Calculated properties

Co₂Ge₂Tb (space group #139) was studied in DFT-PBE, where its conventional cell volume equals 159.3 Å³ and its number of formula units Z equals 2. Within r2SCAN+U+rVV10, Ga₂NiO₄ (space group #74) is found to have a conventional cell volume of 287.3 Å³ and a number of formula units Z of 4. Within r2SCAN+rVV10, CoInIrS₄ (space group #11) is found to have a conventional cell volume (Z = 2) of 282.2 Å³. Within DFT-PBEsol, AlAsIn₄Sb₄ (space group #160) is found to have a conventional cell volume (hexagonal axes, 30 atoms) of 964.9 Å³. AlGa₂Y₆Zn₃ (space group #71) was studied in PET-OMat-S (machine-learned potential), where its conventional cell volume equals 550.1 Å³ and its number of atoms in the cell equals 24. Cd₂MgS₃ (space group #156) was studied in DFT (LDA), where its conventional cell volume equals 138.6 Å³ and its number of atoms in the cell equals 6. Within optB88-vdW, CuNi₂Zr₃ (space group #65) is found to have a conventional cell volume (12 atoms) of 198.2 Å³. Within DFT (r2SCAN), Ag₂Au₅Ge₂ (space group #2) is found to have a conventional cell volume of 164.2 Å³, a number of formula units Z of 1 and a volume per atom of 18.24 Å³. Within DFT-PBEsol, galena (PbS) (space group #225) is found to have a conventional cell volume of 205.4 Å³ and a number of atoms in the cell of 8. Al₃AsInN₂P (space group #6) was studied in PET-MAD-S 1.6 (machine-learned potential), where its conventional cell volume equals 133.8 Å³, its number of atoms in the cell equals 8 and its volume per atom equals 16.73 Å³. As₃CuGe₂ (space group #44) was studied in r2SCAN+SOC, where its conventional cell volume equals 264.1 Å³ and its number of atoms in the cell equals 12. IrSiZr (space group #62) was studied in DFT (r2SCAN), where its conventional cell volume equals 192.4 Å³, its number of formula units Z equals 4 and its volume per atom equals 16.03 Å³.